{"formula": "ZrFe4Au", "sg": "F-43m", "case": "-1.5% biaxial strain in the (001) plane", "xc": "PBEsol+DMFT", "long-time d-shell moment in the paramagnet (maximum over sites) [μ_B]": 1.565, "instantaneous d-shell moment (maximum over sites) [μ_B]": 2.258, "quasiparticle mass renormalisation": 3.714}